First-principles data

When ordered CaIn0.5Ga0.5F4 (P2/m) is calculated with r2SCAN meta-GGA, the bulk over shear modulus is 4.06, the longitudinal sound speed is 4.38 km/s, the transverse sound speed is 1.89 km/s, the mean sound speed is 2.13 km/s, the Debye temperature is 255 K and the minimum lattice thermal conductivity is 0.73 W/(m K).